According to LDA, Ag2CuVTe4 [P-42m] has a unit cell volume of 215.4 Å³, a number of atoms in the cell of 8 and a volume per atom of 26.93 Å³.

According to r²SCAN, trigonal Ca₄Al₄Si₄H₃ [P3m1, No. 156] has a unit cell volume (15 atoms) of 276.3 Å³.

According to r2SCAN+rVV10, CaPo [Fm-3m] has a unit cell volume of 274.9 Å³ and a number of atoms in the cell of 8.

At the HSE06 level, cubic Al₈SbAs₇ [F-43m, No. 216] shows a unit cell volume of 1515 Å³ and a number of formula units Z of 4.

According to PBE+D3(BJ), trigonal HgCd₇S₆Te₂ [P3m1, No. 156] has a unit cell volume of 432.2 Å³, a number of formula units Z of 1 and a volume per atom of 27.01 Å³.

At the r2SCAN+U level, Y2V2Si3O12 [I41/acd] shows a unit cell volume of 1724 Å³, a number of formula units Z of 8 and a volume per atom of 11.34 Å³.

At the PBEsol level, orthorhombic Pb₂MgSSe₂ [Imm2, No. 44] shows a unit cell volume of 298.4 Å³ and a number of formula units Z of 2.

According to HSE06, Li6Tc3N6HF2 [P63/mcm] has a unit cell volume (Z = 2) of 306.7 Å³ and a volume per atom of 8.520 Å³.

At the rev-vdW-DF2 level, trigonal ordered SnSe₁.₅Te₀.₅ [P3m1, No. 156] shows a unit cell volume of 164.6 Å³ and a number of atoms in the cell of 6.

At the PBEsol level, hexagonal Ca₂AuCuP₂ [P-6m2, No. 187] shows a unit cell volume of 115.0 Å³, a number of atoms in the cell of 6 and a volume per atom of 19.17 Å³.

At the rVV10 level, trigonal Al₂NCl [P3m1, No. 156] shows a unit cell volume (16 atoms) of 299.3 Å³.

At the r²SCAN level, orthorhombic SnGe₂ [Pnnm, No. 58] shows a unit cell volume of 140.3 Å³ and a number of atoms in the cell of 6.